Simulation summary

r²SCAN+rVV10 predicts that Ni(001) on ZrO2(−111) (baddeleyite structure) (remark: this method failed a lab check: a work of adhesion's change between two substrates) has a work of separation W_sep of 1.63 J m⁻², a Wad (capped at 2γ_metal) of 1.63 J m⁻² and an angle of contact of 116 °. Experimentally, Ni on ZrO2 has a work of adhesion of 0.9 J/m² (liquid metal).